Computed values

We ran PET-OMAD-S (machine-learned potential) on W3Ge2Si4 in Fmm2, no. 42 and found that its unit cell volume is 499.9 Å³ and its number of formula units Z is 4.
When ordered Ga0.5In0.5Sb0.5As0.5 in Pmm2, no. 25 is calculated with MACE-MPA-0 (machine-learned potential), the unit cell volume is 119.2 Å³ and the number of atoms in the cell is 4.
When TlSbTe2 in R-3m, no. 166 is calculated with DFT-PBE, the unit cell volume (hexagonal axes) is 417.4 Å³, the number of formula units Z is 3 and the volume per atom is 34.79 Å³.
When Zr3RhPd2Al3 in P-62m is calculated with DFT-r2SCAN, the unit cell volume (Z = 1) is 157.8 Å³.
When the strontium aluminum oxide SrAl2O4 in R-3, no. 148 is calculated with DFT-r2SCAN, the unit cell volume (hexagonal axes) is 604.8 Å³ and the number of atoms in the cell is 42.
We ran DFT-r2SCAN on Ba2SiSb4 in Cm and found that its unit cell volume is 472.8 Å³ and its number of atoms in the cell is 14.
When the iron silicide Fe5Si3 in P63/mcm, no. 193 is calculated with DFT-PBE, the unit cell volume (16 atoms) is 181.8 Å³.
When CeRhGe in Pnma is calculated with DFT-r2SCAN, the unit cell volume is 234.0 Å³ and the number of atoms in the cell is 12.
When ordered Ga0.5Al0.5P0.75Sb0.25 in Cm, no. 8 is calculated with DFT-HSE06, the unit cell volume is 358.4 Å³ and the number of atoms in the cell is 16.
When the strontium aluminum oxide Sr3AlO in Pm-3m, no. 221 is calculated with DFT (LDA), the unit cell volume (Z = 1) is 129.0 Å³ and the volume per atom is 25.79 Å³.
When ordered Sr0.8Ba0.2Te in I4/mmm, no. 139 is calculated with PET-OMat-S (machine-learned potential), the unit cell volume is 788.5 Å³ and the number of atoms in the cell is 20.
We ran DFT-r2SCAN on Re3Pd intermetallic in P63/mmc, no. 194 and found that its unit cell volume is 116.5 Å³ and its number of atoms in the cell is 8.
We ran DFT-r2SCAN on D023 MnPd3 in I4/mmm and found that its unit cell volume (Z = 4) is 239.4 Å³ and its volume per atom is 14.96 Å³.
We ran DFT-r2SCAN on MnMo7 intermetallic in P4/mmm, no. 123 and found that its unit cell volume (Z = 1) is 123.5 Å³ and its volume per atom is 15.44 Å³.
We ran DFT-PBEsol on Hf4InC2Sb in P-6m2 and found that its unit cell volume is 136.8 Å³ and its number of atoms in the cell is 8.
When YCo4Sn6 intermetallic in I-42m, no. 121 is calculated with DFT-r2SCAN, the unit cell volume is 414.0 Å³ and the number of atoms in the cell is 22.